Calculated properties

Formula, Space group, Case, Theory, Remark, Result
GaAgTeSe, Cc, -, r2SCAN+rVV10 and r2SCAN, -, "highest electromechanical coupling k² in the thickness-shear mode 1.9 %; maximum effective transverse piezoelectric coefficient e31,f 0.25 C/m²; energy-harvesting figure of merit FOM_max 0.6 GPa"
PtCoGe, F-43m, constrained to the RhPtGe lattice, r2SCAN meta-GGA, doubtful, magnetic moment per atom 0.3 μ_B/atom
C18H16MnN5O4, P-1, -, r2SCAN+rVV10 and HSE06, -, band center of the strongest IR absorption 2099 cm-1; band strength A of the most intense IR absorption 2732 km/mol; combined IR intensity of all vibrational modes 11318 km/mol; frequency of the highest polar LO mode 3197 cm-1
AgTaO5Se, Pbcm, -, r2SCAN meta-GGA, -, silver electric field gradient (Vzz) 6.77 ×10²¹ V/m²; Ag-site field-gradient asymmetry parameter 0.70; tantalum electric field gradient (Vzz) -22.5 ×10²¹ V/m²; Ta-site field-gradient asymmetry parameter 0.14; abs(CQ) for Ta 1723 MHz; frequency of the uppermost Ta NQR line 369 MHz
Hg2GeSiP4, I-4, -, r2SCAN+SOC, "The undoped crystal's own electrons and holes change the coefficient by 10 μV/K or more up to 10¹⁸ per cm³ at 900 K, and the second set's often at heavier doping and lower temperature too. Those values hang on the gap, and on giving electrons and holes the same relaxation time. r2SCAN usually makes a gap too narrow. HSE06 gives these bands a gap of 1.43 eV", intrinsic a-axis conductivity per unit relaxation time (σa/τ) at T = 600 K 0.00022 ×10¹⁸ per Ω m s; intrinsic a-axis conductivity per unit relaxation time (σa/τ) at T = 900 K 0.013 ×10¹⁸ per Ω m s; undoped conductivity σ along lattice vector c divided by scattering time τ at 600 K 0.00024 ×10¹⁸ per Ω m s; undoped conductivity σ along lattice vector c divided by scattering time τ at 900 K 0.013 ×10¹⁸ per Ω m s
Sn2MnLa6S14, P3, -, r2SCAN and PBEsol+U, -, piezoelectric stress coefficient e33 maximized over crystal orientation 1.37 C/m²; effective d33 along the optimum direction 46.9 pC/N; highest shear-mode piezoelectric charge coefficient 52.2 pC/N; hydrostatic piezoelectric strain coefficient (magnitude) 7.2 pC/N; longitudinal g_max 156 mV m/N; max. coupling kt² 10.9 %
Ni2PtAl3, P4/mmm, -, r2SCAN meta-GGA, -, ε2 at 3 eV excluding the intraband (Drude) term 11; ε2 at 5 eV excluding the intraband (Drude) term 7.8
C12H22Co5O14, P-1, -, r2SCAN+rVV10, -, Curie temperature TC 56 K; T_ord (mean field) 159 K; paramagnetic Curie–Weiss temperature -98 K; bandwidth of the spin-wave dispersion 33 meV
Ga2Na2GeO6, C2/m, substitutional vanadium impurity at the Ga site, r2SCAN with HSE06 band edges, -, unpaired electron count at charge +2 0.00; unpaired electron count at charge +1 1; unpaired electron count at charge 0 2; unpaired electron count at charge -1 3
PaBiBa2S6, C2/m, -, r2SCAN+rVV10, -, formation energy relative to the convex hull 5 meV/atom; atomisation energy per atom 5.02 eV atom⁻¹; density 5.33 g/cm^3; formation enthalpy with spin-orbit coupling -1.753 eV atom⁻¹
Al5Ru6Nb, Cmmm, -, r2SCAN meta-GGA, -, elastic constant C44 128 GPa; elastic constant C55 121 GPa; elastic constant C66 107 GPa
Lu2CuS2O14Te2, P-1, -, r2SCAN meta-GGA, -, spacing between the uppermost valence band and the next one of like spin 0.27 eV